Crystal	Space group	Theory	Electron mobility at 300 K (mean over directions) [cm²/(V s)]	Electron mobility at 300 K (in the basal plane) [cm²/(V s)]	Electron mobility at 300 K (along c) [cm²/(V s)]	Hole mobility at 300 K (mean over directions) [cm²/(V s)]	Hole mobility at 300 K (in the basal plane) [cm²/(V s)]	Hole mobility at 300 K (along c) [cm²/(V s)]
ordered Ge₀.₅Sn₀.₅S₂	I-4	PBEsol on HSE06 bands + spin-orbit coupling	78.56	83.75	68.19	17.01	14.60	21.84